| Crystal | Symmetry | Method | Result |
|---|---|---|---|
| Cu (111) deposited on 4H-type SiC (11−20) | - | r2SCAN+rVV10 | interfacial separation 1.84 angstrom |
| Cu2GaSe2S | Cc | r2SCAN meta-GGA | principal EFG component Vzz at the Ga site -2.83 ×10²¹ V/m²; ηQ(Ga) 0.72; Ga NQCC (absolute value) 11.7 MHz; max. NQR freq. (Ga) 6.34 MHz; principal EFG component Vzz at the S site 5.51 ×10²¹ V/m²; ηQ(S) 0.17 |